DFT results

formula & space group & method & remark & result \\
\hline
Co$_{5}$Ti$_{6}$ & Cmmm & r²SCAN & - & cell volume V (22 atoms) 308.7 Å³ \\
K$_{2}$SeS$_{4}$ & P-1 & HSE06+D3 & - & cell volume V 364.0 Å³; number of atoms in the cell 14 \\
ZrU$_{2}$Rb$_{2}$Se$_{6}$ & C2/m & r2SCAN+rVV10 & - & cell volume V (22 atoms) 709.9 Å³; volume per atom 32.27 Å³ \\
B1 CsBr & - & r²SCAN & - & cell volume V (8 atoms) 392.6 Å³ \\
Mn3Fe3Cd2 & P-6m2 & PET-OMat-S (machine-learned potential) & - & cell volume V 118.1 Å³; number of atoms in the cell 8 \\
Th$_{2}$ZnMgN$_{4}$ & Pmm2 & PBEsol & - & cell volume V 122.9 Å³; number of formula units Z 1 \\
ReSeS & P2/m & r2SCAN+rVV10 & - & cell volume V 234.0 Å³; number of formula units Z 4; volume per atom 19.50 Å³ \\
PbSiO$_{4}$ & Cmmm & PBE & - & cell volume V 135.3 Å³; number of atoms in the cell 12 \\
SAt & P-1 & BEEF-vdW & doubtful: it relaxed to a cell whose proportions differ from the given one's by over 8% & cell volume V 177.1 Å³; number of atoms in the cell 4 \\
SnTiScC & P6$_{3}$mc & r²SCAN & - & cell volume V (Z = 2) 130.9 Å³ \\
IrCe$_{4}$SeS$_{2}$ & P2/m & PBEsol & - & cell volume V 185.1 Å³; number of formula units Z 1 \\
InMgY$_{2}$ & Fm-3m & r²SCAN & - & cell volume V (Z = 4) 425.3 Å³ \\
SrCa2Al & P4mm & HSE06 & - & cell volume V 148.1 Å³; number of formula units Z 1 \\
PdZrGe & Pnma & GAM & - & cell volume V (Z = 4) 207.8 Å³; volume per atom 17.32 Å³ \\
Ni$_{4}$Ti$_{4}$SiGe$_{3}$ & Pm & LDA & - & cell volume V 154.5 Å³; number of formula units Z 1 \\
Zn$_{3}$Mg$_{2}$S$_{4}$Se & R3m & PBE & - & cell volume V (hexagonal axes) 658.3 Å³; number of atoms in the cell 30 \\
NaLaS$_{2}$ & R3m & HSE06 & - & cell volume V (hexagonal axes) 317.3 Å³; number of atoms in the cell 12 \\
LiCsClBr & R3m & PBE & - & cell volume V (hexagonal axes) 373.3 Å³; number of formula units Z 3 \\
ReMoSe$_{4}$ & Cm & rev-vdW-DF2 & - & cell volume V 243.9 Å³; number of atoms in the cell 12 \\
Ir$_{4}$MnGd$_{2}$As$_{3}$ & P-4m2 & MACE-MPA-0 (machine-learned potential) & - & cell volume V 179.6 Å³; number of atoms in the cell 10 \\
ZnPt$_{2}$ScCa & I-4m2 & SevenNet-0 (machine-learned potential) & - & cell volume V (10 atoms) 205.0 Å³ \\
Ge3Si3C4 & Imm2 & PET-OMat-S (machine-learned potential) & - & cell volume V 261.8 Å³; number of formula units Z 2; volume per atom 13.09 Å³ \\
Ni$_{2}$Co$_{2}$Pd$_{2}$Ge$_{3}$ & Amm2 & r²SCAN & - & cell volume V (Z = 2) 236.0 Å³ \\
Bi$_{2}$Li$_{11}$I$_{5}$ & R3m & r2SCAN+rVV10 & - & cell volume V (hexagonal axes) 1509 Å³; number of formula units Z 3 \\